Calculated properties

compound & space group & method & remark & magnetic moment [μB per formula unit] \\
\hline
AuO9Os3 & P6/mmm & r2SCAN meta-GGA & - & 0.00 \\
MgNiSi2O6 & Pbca & r2SCAN+U & - & 0.00 \\
Co2MnSn & Fm-3m & HSE12s & - & 8.24 \\
FeSi17N24 & Pm & PBE0 & the magnetic order is undecided & 4.00 \\
CdCsLiS2 & I-4m2 & HSE06 hybrid DFT & - & 0.00 \\
La4PSe3 & I4/mmm & r2SCAN+rVV10 & - & 0.00 \\
Ca2Mg2P3 & C2/m & r2SCAN meta-GGA & - & 0.00 \\
ErNbC2 & R-3m & r2SCAN meta-GGA & another spin order may be lower & 2.94 \\